Computed values

formula & symmetry & system & functional & result \\
\hline
barium platinum sulfide (Ba$_{2}$PtS$_{3}$) & Immm & - & r²SCAN+rVV10 & spin polarisation at Fermi level -28 % \\
gallium rhodium sulfide (GaRhS$_{3}$) & Pnma & T/K = 600 & r²SCAN & frequency below which heat is carried in 100 nm grains (50%) 83 cm-1; frequency below which heat is carried in 100 nm grains (90%) 145 cm-1 \\